Computed values

Task: estimate the BEEF-vdW result for spinel ZnGa2O4 in Fd-3m (+3% uniaxial strain along [110]).
Answer: volume 11 Å^3/atom

Q: What does PET-OMat-S (machine-learned potential) give for LaFeGa3 in I4mm (remark: doubtful: it relaxed to a cell whose proportions differ from the given one's by over 8%)?
A: The volume is 20 Å^3/atom.

Q: What does r²SCAN give for ScTiW2C4 in P-3m1?
A: The volume is 11 Å^3/atom.

Q: What does r2SCAN+rVV10 give for C22H20N2O8 in P-1?
A: The volume is 9 Å^3/atom.